Calculated properties

Crystal  Space group  Method  Remark  Magnetic moment per formula unit [μB]
Ag4Co  Ibam  DFT-PBEsol  doubtful; another spin order may be lower  1.59
Zn2HgF6  Pnnm  DFT-r2SCAN  -  0.00
PaNaO3  R3c  DFT-r2SCAN  -  0.00
CuVBr2F  P2/m  DFT-r2SCAN  another spin order may be lower  3.0
NiPt  P2/m  r2SCAN+rVV10  -  1.18
LiInAlP2  R-3m  DFT-r2SCAN  -  0.00
Sn2CeNaCl8  P-1  r2SCAN+U  -  1.00
GaFeTa4  P4/mcc  DFT-r2SCAN  -  0.00